Calculated properties

When the Nb(110)/monolayer MoSSe (Se side down) contact is calculated with r²SCAN+rVV10 with HSE06 band edges (remark: this method failed a lab check: a barrier's change between two contacts, against spectra), the electron barrier is 0.877 eV and the hole barrier is 1.07 eV.

We ran r²SCAN+rVV10 with HSE06 band edges on cubic CsF(100) with a tetragonal ZrH2(101) overlayer (remark: this method failed a lab check: a barrier's change between two metals on one substrate) and found that its electron barrier is 0.81 eV and its hole barrier is 6.54 eV.

When the CdS(0001)–WGe2 interface is calculated with r²SCAN with HSE06 band edges (remark: this method failed a lab check: a barrier's change between two contacts on one III–V crystal; this method failed a lab check: a barrier's change between two nitrides or other such compounds on Si or Ge), the electron barrier is 0.0546 eV and the hole barrier is 2.11 eV.

We ran r²SCAN with HSE06 band edges on the β-Ga2O3(100)–TaPt3 interface (remark: this method failed its lab check) and found that its electron barrier is 0.94 eV and its hole barrier is 3.25 eV.

When Bi(0001) on a β-gallia-type Ga2O3(100) substrate is calculated with r²SCAN+rVV10 with HSE06 band edges, the electron barrier is 0.62 eV.

When Ti in place of Ni at the interface of NiGe(010) on Ge(001) (1.55×10¹⁴ per cm²) is calculated with HSE06 hybrid DFT (remark: an idealized interface; the same calculation in r2SCAN failed its lab check), the electron barrier is 0.64 eV and the hole barrier is 0.11 eV.

We ran r²SCAN with HSE06 band edges on the AlGaN2(0001)–Nb2AlC interface (remark: this method failed its lab check) and found that its electron barrier is 2.48 eV and its hole barrier is 1.71 eV.

When Fm-3m Al(111) on I4/mmm Ca4Bi2O(001) is calculated with r²SCAN+rVV10 with HSE06 band edges (remark: this method failed a lab check: a barrier's change between two metals on one substrate), the electron barrier is 0.678 eV and the hole barrier is 0.245 eV.

When orthorhombic Te2SO7(010) with a face-centered cubic Ag(100) overlayer is calculated with r²SCAN+rVV10 with HSE06 band edges (remark: this method failed a lab check: a barrier's change between two metals on one substrate), the electron barrier is 0.36 eV and the hole barrier is 4.46 eV.

When the ZrSiSe/monolayer arsenene contact is calculated with r²SCAN+rVV10 with HSE06 band edges (remark: this method failed a lab check: a barrier's change between two contacts, against spectra), the electron barrier is 1.36 eV and the hole barrier is 0.746 eV.

When the GaAs(110)–ZrPt3 interface is calculated with r²SCAN with HSE06 band edges (remark: this method failed its lab check), the electron barrier is 0.41 eV and the hole barrier is 0.81 eV.

When the GaN(10-10)–TaPd3 interface is calculated with r²SCAN with HSE06 band edges (remark: this method failed its lab check), the electron barrier is 0.93 eV and the hole barrier is 2.22 eV.

We ran r²SCAN+rVV10 with HSE06 band edges on Fm-3m Co2MnSn(100) on Pm-3m BaZrO3(100) (remark: this method failed a lab check: a barrier's change between two metals on one substrate) and found that its electron barrier is 1.51 eV and its hole barrier is 3.17 eV.

We ran r²SCAN+rVV10 with HSE06 band edges on CuAu(101) on a LaInO3(100) substrate and found that its electron barrier is 1.49 eV.

When trigonal GaPO4(0001) with a cubic Laves phase ScNi2(111) overlayer is calculated with r²SCAN+rVV10 with HSE06 band edges (remark: this method failed a lab check: a barrier's change between two metals on one substrate), the electron barrier is 1.30 eV and the hole barrier is 5.42 eV.

We ran r²SCAN+rVV10 with HSE06 band edges on cubic ScPdSb(100) with a cubic LaCd(100) overlayer, lattice match 2 (remark: this method failed a lab check: a barrier's change between two metals on one substrate) and found that its electron barrier is 0.383 eV and its hole barrier is 0.0169 eV.

We ran r²SCAN with HSE06 band edges on the AlN(0001)–Zr2Si interface (remark: this method failed its lab check) and found that its electron barrier is 2.50 eV and its hole barrier is 3.10 eV.

When the GaN(0001)–PdSn interface is calculated with r²SCAN with HSE06 band edges (remark: this method failed its lab check), the electron barrier is 1.01 eV and the hole barrier is 2.14 eV.

We ran r²SCAN+rVV10 with HSE06 band edges on β-CdUO4(010) with a bcc Na(110) overlayer (remark: this method failed a lab check: a barrier's change between two metals on one substrate) and found that its electron barrier is 0.744 eV and its hole barrier is 2.76 eV.

We ran r²SCAN with hybrid band edges on the a-Si0.9Sc0.1O1.95/4H-SiC heterojunction (remark: a learned potential made the glass; this method failed a lab check: barrier for electrons) and found that its electron barrier is 2.973 eV.

When the 4H-SiC(0001)–Co2P interface is calculated with r²SCAN with HSE06 band edges (remark: this method failed its lab check), the electron barrier is 1.29 eV and the hole barrier is 1.85 eV.

When orthorhombic BaCu2Se2(100) with a hexagonal Ti2AlC(0001) overlayer is calculated with r²SCAN+rVV10 with HSE06 band edges (remark: this method failed a lab check: a barrier's change between two metals on one substrate), the electron barrier is 0.62 eV and the hole barrier is 1.07 eV.

When the Ga2AsP(001)–NbIr3 interface is calculated with r²SCAN with HSE06 band edges (remark: this method failed its lab check), the electron barrier is 1.00 eV and the hole barrier is 0.81 eV.

When triclinic In4Sn3O12(001) with a hexagonal VB2(10-12) overlayer is calculated with r²SCAN+rVV10 with HSE06 band edges (remark: this method failed a lab check: a barrier's change between two metals on one substrate), the electron barrier is -0.47 eV and the hole barrier is 3.25 eV.

We ran r²SCAN+rVV10 with HSE06 band edges on monoclinic Ga2O3(100) with a tetragonal MoO2(100) overlayer (remark: this method failed a lab check: a barrier's change between two metals on one substrate) and found that its electron barrier is 2.57 eV and its hole barrier is 1.60 eV.

When Fm-3m TiN(100) on F-43m BP(100) is calculated with r²SCAN+rVV10 with HSE06 band edges (remark: this method failed a lab check: a barrier's change between two metals on one substrate), the electron barrier is 1.19 eV and the hole barrier is 0.755 eV.

When cubic CdSe(110) with a monoclinic CuAl(11-2) overlayer is calculated with r²SCAN+rVV10 with HSE06 band edges (remark: this method failed a lab check: a barrier's change between two metals on one substrate), the electron barrier is -0.0583 eV and the hole barrier is 1.45 eV.

When cubic AlAs(110) with a tetragonal ZrH2(101) overlayer is calculated with r²SCAN+rVV10 with HSE06 band edges (remark: this method failed a lab check: a barrier's change between two metals on one substrate), the electron barrier is 0.601 eV and the hole barrier is 1.38 eV.

We ran r²SCAN+rVV10 with HSE06 band edges on C2/m NbSb2(001) on Cmcm Gd3NbO7(100) (remark: this method failed a lab check: a barrier's change between two metals on one substrate; 4f levels left out) and found that its electron barrier is 0.35 eV and its hole barrier is 3.91 eV.

We ran r²SCAN with hybrid band edges on the a-Hf0.6Y0.4O1.8/Si heterojunction (remark: a learned potential made the glass; this method failed its lab check) and found that its electron barrier is 1.60 eV and its hole barrier is 3.505 eV.

When Fd-3m SrPd2(111) on P-3m1 HfSe2(0001) is calculated with r²SCAN+rVV10 with HSE06 band edges (remark: this method failed a lab check: a barrier's change between two metals on one substrate), the electron barrier is 0.17 eV and the hole barrier is 0.83 eV.

When the β-Ga2O3(100)–LaC2 interface is calculated with r²SCAN with HSE06 band edges (remark: this method failed its lab check), the electron barrier is 0.04 eV and the hole barrier is 4.14 eV.